Simulation summary

[r²SCAN] Ba₄HgCdAs₄ (Cm, monoclinic): net magnetic moment = 0.00 μB per formula unit
[r²SCAN] Cu₂MoBr₆ (R3̄, rhombohedral) (remark: doubtful: the run may have ended in a false, metastable or unconverged electronic or spin state): total magnetic moment = 3.75 μB/formula unit
[r²SCAN] ZrAsTe (C2/m, monoclinic): total spin moment per formula unit = 0.00 μB
[r2SCAN+rVV10] Na2HfO3 (C2/m): net magnetic moment = 0.00 μB per formula unit
[HISS] Rh₂MnAl (P4/mmm, tetragonal) (remark: other calculations of this phase find no net moment): total magnetic moment = 4.89 μB/formula unit
[r²SCAN] Cs2HgF4 (I4/mmm): net magnetic moment = 0.00 μB per formula unit
[r²SCAN] CsRb₃AgSb (Cmcm, orthorhombic): magnetic moment = 0.00 μB per formula unit
[r2SCAN+U] Ag₃V₄O₁₂ (P1, triclinic): total spin moment = 0.00 μB/formula unit
[r2SCAN+rVV10] vacancy-ordered double perovskite rubidium hexachlorotellurate (Fm3̄m, cubic): magnetic moment per formula unit = 0.00 μB
[HSE06] Bi₇CuIn₄Ta₃ReO₂₈ (P1, triclinic): total magnetic moment per formula unit = 0.00 μB
[r2SCAN+rVV10] SrMgSbCl (P4/nmm, tetragonal): M_tot = 0.00 μB per formula unit
[r²SCAN] YPt2Au3 (Imm2): magnetic moment = 0.00 μB per formula unit
[PBE] ZnCrF₆ (R3̄, rhombohedral): total magnetic moment = 2.0 μB per formula unit
[r2SCAN+rVV10] C₁₀H₇F₂MnO₂ (P1̄, triclinic): magnetic moment = 0.00 μB per formula unit
[r²SCAN] ReIr (Pmma, orthorhombic): net moment = 0.00 μB/formula unit
[r²SCAN] Sc₂O₂Te (P3̄m1, trigonal): total spin moment per formula unit = 0.00 μB